First-principles data

formula, symmetry, system, method, result
O7S2Sr2, "Cm, No. 8", -, r2SCAN, hole mass (at 14° from the normal to the bc plane) 9.7 m_e; hole mass (along b) 16 m_e; hole mass (at 14° from c) 26 m_e
ilmenite-type CaO3Sn, -, "Pt_Ca center, 1 in 6", HSE06, substitution energy 7.80 eV
S4Sc2Sr, "Pnma, No. 62", at 600 K, r2SCAN, lattice thermal conductivity (a) 1.5 W/(m K); lattice thermal conductivity (b) 3.0 W/(m K); lattice thermal conductivity (c) 1.5 W/(m K)
Al2C3GaZr6, "C2/m, No. 12", -, PBEsol, lowest optical phonon at the zone centre (negative if imaginary) 90.07 cm⁻¹